Simulation summary

At the DFT (r2SCAN) level, V4CrRu [Cmmm] shows a Vzz at the Cr nucleus of -1.87 ×10²¹ V/m², an asymmetry parameter of the electric field gradient at Cr of 0.22, an absolute value of the nuclear quadrupole coupling constant of chromium of 6.79 MHz, a highest nuclear quadrupole resonance frequency of chromium of 3.42 MHz, a Vzz at the Ru nucleus of -1.15 ×10²¹ V/m² and an asymmetry parameter of the electric field gradient at Ru of 0.99.

According to DFT (r2SCAN), ZrRhIn [Pnma] has a Vzz at the In nucleus of 9.41 ×10²¹ V/m², an asymmetry parameter of the electric field gradient at In of 0.86, an absolute value of the nuclear quadrupole coupling constant of indium of 176 MHz and a highest nuclear quadrupole resonance frequency of indium of 27.4 MHz.

According to DFT (r2SCAN), Hf3P [P42/n] has a Vzz at the P nucleus of 0.98 ×10²¹ V/m² and an asymmetry parameter of the electric field gradient at P of 0.87.

At the DFT (r2SCAN) level, V2Ru3Si [Cmmm] shows a Vzz at the Si nucleus of -0.68 ×10²¹ V/m² and an asymmetry parameter of the electric field gradient at Si of 0.07.

At the DFT (r2SCAN) level, Ti4FeGe3 [I4/mcm] shows a Vzz at the Ti nucleus of -1.47 ×10²¹ V/m², an asymmetry parameter of the electric field gradient at Ti of 0.30, an absolute value of the nuclear quadrupole coupling constant of titanium of 8.76 MHz, a highest nuclear quadrupole resonance frequency of titanium of 1.86 MHz, a Vzz at the Fe nucleus of -6.30 ×10²¹ V/m² and an asymmetry parameter of the electric field gradient at Fe of 0.00.

According to r2SCAN+rVV10, Rb2Sn2SbAs [P3m1] has a Vzz at the Sb nucleus of -10.2 ×10²¹ V/m², an asymmetry parameter of the electric field gradient at Sb of 0.00, an absolute value of the nuclear quadrupole coupling constant of antimony of 134 MHz, a highest nuclear quadrupole resonance frequency of antimony of 40.2 MHz, a Vzz at the As nucleus of -11.5 ×10²¹ V/m² and an asymmetry parameter of the electric field gradient at As of 0.00.

According to DFT (r2SCAN), Pd4Pt4Al [I4/mmm] has a Vzz at the Pd nucleus of 1.82 ×10²¹ V/m², an absolute value of the nuclear quadrupole coupling constant of palladium of 29.1 MHz, a highest nuclear quadrupole resonance frequency of palladium of 8.66 MHz, a Vzz at the Al nucleus of -0.26 ×10²¹ V/m² and an asymmetry parameter of the electric field gradient at Al of 0.00.

At the DFT (r2SCAN) level, TlCuO [I-4m2] shows a Vzz at the O nucleus of -3.98 ×10²¹ V/m², an asymmetry parameter of the electric field gradient at O of 0.08, an absolute value of the nuclear quadrupole coupling constant of oxygen of 2.46 MHz and a highest nuclear quadrupole resonance frequency of oxygen of 0.738 MHz.